Simulation summary

[DFT (r2SCAN)] As₂BaCu₃ (C2/m): states at the Fermi level per eV per atom of its element (Ba 5d) = 0.23, states at the Fermi level per eV per atom of its element (Cu 3d) = 0.18, states at the Fermi level per eV per atom of its element (As 4s) = 0.015, states at the Fermi level per eV per atom of its element (As 4p) = 0.52
[DFT (r2SCAN)] AuPd₄Rh (C2/m): states at the Fermi level per eV per atom of its element (Rh 4d) = 1.53, states at the Fermi level per eV per atom of its element (Pd 4d) = 0.85, states at the Fermi level per eV per atom of its element (Au 5d) = 0.30
[DFT (r2SCAN)] CuGa₃Ti₄ (P4/mmm): states at the Fermi level per eV per atom of its element (Ti 3d) = 0.73, states at the Fermi level per eV per atom of its element (Cu 3d) = 0.11, states at the Fermi level per eV per atom of its element (Ga 4s) = 0.009, states at the Fermi level per eV per atom of its element (Ga 4p) = 0.11
[DFT (r2SCAN)] Co₂MgSn₂ (Pmmn): states at the Fermi level per eV per atom of its element (Co 3d) = 0.96, states at the Fermi level per eV per atom of its element (Sn 5s) = 0.031, states at the Fermi level per eV per atom of its element (Sn 5p) = 0.25